DFT results

Calculations on orthorhombic Rb₂P₂S₆ in #71 with r²SCAN+rVV10 yield a conventional cell volume of 533.2 Å³ and a number of atoms in the cell of 20.